Calculated properties

Calculations on LaCuAl₁₁ (C2/m) with r2SCAN meta-GGA yield a cell volume per atom of 17 Å³/atom.

Calculations on Sn₂C (C2/m) with r2SCAN meta-GGA yield a cell volume per atom of 28 Å³/atom.